Computed values

BeIn2SiO6 (C2, #5) | DFT-r2SCAN | net moment 0.00 μB/formula unit
La2Co2Zn3 (C2/m) | DFT-r2SCAN | net moment 0.00 μB/formula unit
SiTe (R-3m, #166) | r2SCAN+rVV10 | net moment 0.00 μB/formula unit
Th2Cu2Sn (Cmmm) | r2SCAN+rVV10 | net moment 0.00 μB/formula unit